Calculated properties

Crystal, Symmetry, Method, Remark, Result
Sr2Rh, Fm-3m, PBEsol, -, cell volume (Z = 4) 372.1 Å³
La3SnO2, I4/mmm, r2SCAN+rVV10, -, cell volume (12 atoms) 281.6 Å³
UAsS, I4/mmm, r2SCAN, doubtful, cell volume (Z = 4) 258.0 Å³; volume per atom 21.50 Å³
W4NbMo3, Cm, PBEsol, -, cell volume (16 atoms) 251.9 Å³
Pr2Ga, Pnma, r2SCAN, -, cell volume (Z = 4) 347.4 Å³
Ca3TaO4, P2/c, HSE06, -, cell volume 200.1 Å³; number of formula units Z 2
TiNiCu2, I4/mmm, r2SCAN, -, cell volume (8 atoms) 97.68 Å³
In8TeS3Se4, P3m1, PBE+D3(BJ), -, cell volume (16 atoms) 463.3 Å³
HfTi2GeO8, Immm, r2SCAN, -, cell volume (Z = 2) 256.1 Å³; volume per atom 10.67 Å³
LaMn2Si2, I4/mmm, SevenNet-l3i5 (machine-learned potential), -, cell volume (Z = 2) 171.4 Å³
Ba2La2Cu2Ti2O11, P4/mmm, r2SCAN+U, -, cell volume 246.0 Å³; number of atoms in the cell 19
InThNS2, P4/nmm, r2SCAN, -, cell volume (10 atoms) 210.2 Å³